Simulation summary

Calculations on the (1 3 1) face of orthorhombic SrPdSb$_{2}$ [Cmcm] (top layer Pd, then Sb) with r2SCAN+rVV10 yield a mean tensile surface stress (τ$_{11}$ + τ$_{22}$)/2 of 1.1 N/m.
Calculations on a nearest-neighbor $\mathrm{N_{i}}$–$\mathrm{Si_{Hf}}$ pair in monoclinic HfO$_{2}$ [P2$_{1}$/c] with HSE yield a metastable (0/1-) charge transition level above the VBM of 2.49 eV, a metastable (0/1-) charge transition level below the CBM of 3.20 eV, a metastable (1-/2-) charge transition level above the VBM of 4.97 eV and a metastable (1-/2-) charge transition level below the CBM of 0.72 eV.